Computed values

Compound; Space group; System; Functional; Remark; Result
MoS2/MoSi2N4 bilayer; -; -; HSE06 with r²SCAN's spin-orbit shift; -; "calculated bandgap of the bottom layer 2.396 eV; calculated bandgap of the top layer 2.074 eV"
Al2Mo3O12; R-3c, rhombohedral; -; HSE06 hybrid DFT; -; calculated bandgap energy 5.22 eV
Ge16O; C2, monoclinic; NSP calculation; r2SCAN meta-GGA; -; formation enthalpy -0.08 eV/atom
TiRh4Zn2Sn; P4/mmm; -; r2SCAN meta-GGA; -; "rigidity modulus 63.2 GPa; E 172 GPa; transverse contraction ratio 0.36; D_calc 10.2 g/cc; bulk modulus B 202 GPa; universal anisotropy factor AU 3.1"
WPtHg; P4/nmm, tetragonal; -; r2SCAN meta-GGA; -; mean atomic volume 17.6 Å3/atom
Al2O3; -; interstitial S diffusion, corundum, charge state +2; RPA+ on r²SCAN's orbitals; this method missed its lab check; activation energy for 3D migration 2.33 eV
ZrSnS3; Pnma, orthorhombic; S vacancy (V_S), Wyckoff 4c, x = 0.27, y = 0.25, z = 0.22; r²SCAN+rVV10 with HSE06 band edges; further charges may be stable; "ZPL position for hole capture by a center of charge +1 0.84 eV; reorganization energy for hole capture by the q = +1 defect 0.58 eV; avg. phonon energy (h⁺ capture at q = +1) 14 meV; lower bound on the HR factor for hole capture at charge +1 41.0; classical activation energy for non-radiative capture of a hole by the defect with charge +1 0.03 eV"
Ba2TmNbO6; Fm-3m, cubic; Nb vacancy (V_Nb); r²SCAN with HSE06 band edges; 4f levels left out; "(3+/−) level relative to the valence band maximum 1.53 eV; (3+/−) level's depth below the conduction band minimum 2.97 eV; (−/5−) level relative to the valence band maximum 2.03 eV; (−/5−) level's depth below the conduction band minimum 2.46 eV"
Mg2TeS4; Fdd2, orthorhombic; -; r2SCAN meta-GGA; -; ΔE(VB1–VB2) 0.68 eV
RbCu9Sn4; R-3m, rhombohedral; -; r²SCAN+rVV10, with faces that a learned potential relaxed and DFT didn't; -; E_f (5 nm NP, from slabs relaxed by MLIP, not DFT) 0.125 eV/atom
La5Pb2O12; C2/m, monoclinic; -; DFT (PBEsol); -; average distance from Pb to its 6 nearest neighbors 2.173 Å
SrAu3Bi3; P63/m; -; r²SCAN+rVV10; -; ρλ along the worst axis 103 ×10⁻¹⁶ Ω m²